First-principles data

Hg4Te3Se [#215], As-for-Se substitution, 1 of 4 replaced | DFT-r2SCAN | substitution energy E_sub: 0.9 eV